With DFT (r2SCAN), we obtain for orthorhombic TiAsS (Immm) a plasma frequency of 1.45 eV, an RMS Fermi velocity of 3.10 ×10⁵ m/s, a ρ0 × λ of 83.4 ×10⁻¹⁶ Ω m², an ωp,min of 0.71 eV, a largest principal value of ωp of 2.20 eV and a ρ × λ (best axis) of 39.1 ×10⁻¹⁶ Ω m².
With DFT (r2SCAN), we obtain for cubic LiPmPtSn (F-43m) an avg. Bader vol. (Li) of 3.7 Å³, an avg. Bader vol. (Pm) of 19.3 Å³, an avg. Bader vol. (Pt) of 28.2 Å³ and an avg. Bader vol. (Sn) of 27.6 Å³.
With DFT (r2SCAN), we obtain for triclinic Eu2(AsO4)(CO3) (P-1) a Eu 5d contribution to N(EF) in states per eV per Eu atom of 0.023, a Eu 4f contribution to N(EF) in states per eV per Eu atom of 4.91, a C 2p contribution to N(EF) in states per eV per C atom of 0.010, an As 4s contribution to N(EF) in states per eV per As atom of 0.003, an As 4p contribution to N(EF) in states per eV per As atom of 0.007 and an O 2p contribution to N(EF) in states per eV per O atom of 0.040.
With DFT (r2SCAN), we obtain for monoclinic MnCr2Se3S (Cm) a maximum spin moment within an atomic sphere of 4.20 μ_B.